First-principles data

Q: What does AM05 give for ReNbB2 (No. 38)?
A: The density of states within about 0.2 eV of the Fermi level is 0.432 states/eV per atom and the mean Fermi velocity is 5.819 10⁵ m/s.

Task: estimate the r2SCAN with HSE06 band edges result for interstitial Cu in Cu3PSe4 (Pmn21) (remark: further charges may be stable).
Answer: transition level above valence band (+1/-1) 0.81 eV and transition level below conduction band (+1/-1) 0.25 eV

Q: What does vdW-DF give for Ti6TlInN2 (No. 123) (superlattice period 2 + 2)?
A: The computed band gap is 0.00 eV.

Task: estimate the r2SCAN meta-GGA result for K3VMo3O13·2H2O (No. 12).
Answer: electrons per atom (filled shells, K 3p) 6.0, band centre from the valence band top (filled shells, K 3p) -10.90 eV, electrons per atom (filled shells, V 3d) 2.9, band centre from the valence band top (filled shells, V 3d) -2.93 eV, electrons per atom (filled shells, Mo 4d) 3.4 and band centre from the valence band top (filled shells, Mo 4d) -3.77 eV

Q: What does r2SCAN meta-GGA give for MnPd6Ge (P4/mmm)?
A: The shear modulus is 43.9 GPa, the Young's modulus is 121 GPa, the Poisson ratio is 0.38, the density is 10.7 g/cm³, the hydrostatic bulk modulus is 168 GPa and the universal anisotropy index is 2.0.

Task: estimate the HSE06+SOC result for W3MoSe4S4 (No. 187).
Answer: undoped Seebeck coefficient (600 K) -248 μV/K and undoped Seebeck coefficient (900 K) -201 μV/K

Task: estimate the r2SCAN with HSE06 band edges result for a lanthanum substitutional on calcium (La_Ca) in CaSe2O5 (No. 61) (remark: further charges may be stable).
Answer: zero phonon line (hole capture at charge 0) 2.73 eV, relaxation energy (hole capture at charge 0) 1.88 eV, mean phonon energy (hole capture at charge 0) 38 meV, lower bound on the Huang Rhys factor (hole capture at charge 0) 49.5, classical barrier to nonradiative capture (hole capture at charge 0) 0.10 eV and emission peak if radiative (hole capture at charge 0) 0.85 eV

Q: What does SevenNet-0 (machine-learned potential) give for RbInC2O6 (No. 148)?
A: The shear modulus (Hill average) is 17.45 GPa, the Young's modulus (Hill average) is 45.29 GPa, the elastic constant C11 is 87.28 GPa, the elastic constant C12 is 26.97 GPa, the elastic constant C13 is 25.22 GPa and the elastic constant C33 is 37.20 GPa.